triclinic Ba3La7Cr7Ti3O30 in P1 by r2SCAN+U -> effective density of states at the valence band edge at 300 K 7e+20 cm^-3, valence-band separation Ev1 − Ev2 within the VBM spin channel 0.00 eV, energy distance to the opposite-spin VBM 0.02 eV
monoclinic Ca2RhTaO6 in P2_1/c, holes by r2SCAN + spin-orbit coupling (remark: The undoped crystal's own electrons and holes change the coefficient by 10 μV/K or more up to 10¹⁸ per cm³ at 900 K, and the second set's often at heavier doping and lower temperature too. Those values hang on the gap, and on giving electrons and holes the same relaxation time. r2SCAN usually makes a gap too narrow. HSE06 gives these bands a gap of 2.93 eV; The holes are so heavy that they may hop rather than move in bands, which the calculation assumes) -> absolute Seebeck coefficient S(T = 900 K) at doping level N = 1e+18 cm⁻³ 807 μV K⁻¹, absolute Seebeck coefficient S(T = 900 K) at doping level N = 1e+19 cm⁻³ 672 μV K⁻¹, absolute Seebeck coefficient S(T = 900 K) at doping level N = 1e+20 cm⁻³ 474 μV K⁻¹, absolute Seebeck coefficient S(T = 900 K) at doping level N = 1e+21 cm⁻³ 277 μV K⁻¹
NiSi5 in P-3m1 by r²SCAN -> mass density 3.21 g/cc, energy above the lowest-energy combination of other phases 41 meV/atom, cohesive energy per atom 4.80 eV atom⁻¹, total DOS at the Fermi energy 0.19 per eV per atom
3R-LiTiS2 in R-3m by r²SCAN -> CIELAB lightness L* 55, redness (a*) -3, b* -8, metric chroma C*ab 9